Computed values

- h-BN (P6_3/mmc), N(B)-Vac(B) complex: HSE06 (remark: N_B–v_B(+3) can rearrange into a lower defect; a lower state of N_B–v_B(+3) may be missing; N_B–v_B(+3) may not be converged; shallow levels aren't counted) most positive stable net charge 3 e
- F6FeSn2 (P2_1/c): r2SCAN+U volume 19.0 Å^3/atom
- AlVO4 (P-1): r²SCAN ρ_calc 3.33 g/cm³, energy above the convex hull of competing phases -34 meV/atom, cohesive energy 6.13 eV/atom
- LiO6RuSr3 (R-3c): r²SCAN ρ_calc 5.21 g/cm³, energy above the convex hull of competing phases -65 meV/atom, cohesive energy 5.22 eV/atom
- Ba2BiO6Sb (R-3): r2SCAN, of the electrons alone, at long wavelengths n 2.214, Δn 0.031
- Au2Zn15Zr2 (R-3m): r²SCAN ρλ along the worst axis 22.5 ×10⁻¹⁶ Ω m²
- C3Cd2 (C2/m), lattice parameters set to Mg2C3 values: PBEsol (remark: without LO-TO splitting) highest optical phonon frequency at Γ 1721 cm⁻¹
- rock-salt MgSe (Fm-3m), P substituting for Mg, 1 in 16: r²SCAN net spin magnetization integrated over the cell 0.999 μ_B, maximum atom-resolved spin moment 0.347 μ_B
- Sr2MgAu2 (C2/m): r²SCAN bulk elastic modulus 36 GPa
- Al2La3Sn2 (Immm): r²SCAN zz component of the Al electric-field-gradient tensor in its principal axis system 1.15 ×10²¹ V/m², asymmetry parameter of the electric field gradient at Al 0.27, magnitude of the Al quadrupole coupling constant 4.09 MHz, highest Al NQR frequency 1.21 MHz, zz component of the Sn electric-field-gradient tensor in its principal axis system -6.90 ×10²¹ V/m², asymmetry parameter of the electric field gradient at Sn 0.02
- Al4Co3Rh (P4/mmm): r²SCAN ε′(633 nm) 1.1, ε2 at 633 nm 16
- CF-type Al2CaO4, at T = 300 K: r²SCAN lattice thermal conductivity along the a axis within a single 100 nm grain 7.4 W/(m K), b-axis lattice thermal conductivity of a single 100 nm grain 18 W/(m K), c-axis lattice thermal conductivity of a single 100 nm grain 6.6 W/(m K)